According to HSE, Ca3SbAs (Cmce) has a calculated E_gap of 0.3 eV. At the HSE level, C12H10CuN12 (P-1) shows a calculated E_gap of 3.8 eV.